[r2SCAN+rVV10] cubic TmTl (110)/orthorhombic TiSi (110): work of separation = 2.31 J/m², shortest distance across = 2.68 Å, contact potential = -0.247 eV
[r2SCAN+rVV10] Na2AgSbI6 (R3): calculated band gap = 1.75 eV
[HSE06 with spin–orbit coupling] C20H26O16Zn2 (P-1), electrons: Seebeck coefficient at 300 K (doping 1e+18 per cm³) = -652 μV/K, Seebeck coefficient at 300 K (doping 1e+19 per cm³) = -454 μV/K, Seebeck coefficient at 300 K (doping 1e+20 per cm³) = -258 μV/K, Seebeck coefficient at 300 K (doping 1e+21 per cm³) = -67 μV/K
[r2SCAN with HSE06 band edges] PdSb/a-HfO₂ interface (remark: a learned potential made the glass; doubtful): hole barrier = 3.137 eV